{"formula": "SeO3", "sg": "R-3c", "xc": "PET-MAD-S 1.6 (machine-learned potential)", "average κ_L at room temperature [W/m-K]": 44.07, "κ_ph(300 K) perpendicular to the c axis [W/m-K]": 37.07, "lattice thermal conductivity parallel to c (300 K) [W/m-K]": 58.06, "average κ_L at room temperature (isotopically pure) [W/m-K]": 45.39}
{"formula": "O4SiTi", "sg": "Cmmm, #65", "case": "at 10 GPa", "xc": "PET-OMAD-S (machine-learned potential)", "average κ_L at room temperature [W/m-K]": 36.32, "average κ_L at room temperature (isotopically pure) [W/m-K]": 36.77}
{"formula": "BeHgS2", "sg": "P-4m2, #115", "xc": "DFT (r2SCAN)", "average κ_L at room temperature [W/m-K]": 4.026, "κ_ph(300 K) perpendicular to the c axis [W/m-K]": 5.210, "average κ_L at room temperature (isotopically pure) [W/m-K]": 4.049}
{"formula": "Cs2NaIrF6", "sg": "Fm-3m", "xc": "DFT (r2SCAN)", "average κ_L at room temperature [W/m-K]": 1.684, "average κ_L at room temperature (isotopically pure) [W/m-K]": 1.684}
{"formula": "chalcopyrite CuInTe2", "xc": "PET-MAD-S 1.6 (machine-learned potential)", "average κ_L at room temperature [W/m-K]": 8.653, "κ_ph(300 K) perpendicular to the c axis [W/m-K]": 8.658, "lattice thermal conductivity parallel to c (300 K) [W/m-K]": 8.643, "average κ_L at room temperature (isotopically pure) [W/m-K]": 8.778, "experiment": "thermal conductivity 4.9 W/(m K) (chalcopyrite, 300 K)"}
{"formula": "CaP", "sg": "P-6m2, #187", "xc": "PET-OMat-S (machine-learned potential)", "average κ_L at room temperature [W/m-K]": 5.044, "κ_ph(300 K) perpendicular to the c axis [W/m-K]": 5.541, "lattice thermal conductivity parallel to c (300 K) [W/m-K]": 4.050, "average κ_L at room temperature (isotopically pure) [W/m-K]": 5.111}
{"formula": "ordered HgSn0.5Ge0.5As2", "sg": "I-4, #82", "xc": "DFT (r2SCAN)", "remark": "doubtful; metallic, and in good metals electrons carry most of the heat; the lattice part leaves out scattering by electrons, so may be too high", "average κ_L at room temperature [W/m-K]": 1.092, "lattice thermal conductivity parallel to c (300 K) [W/m-K]": 0.985, "average κ_L at room temperature (isotopically pure) [W/m-K]": 1.096}